With r2SCAN, we obtain for RbNa$_2$VO$_4$ (I$\bar{4}$2m) a volume of 15.6 Å³/atom.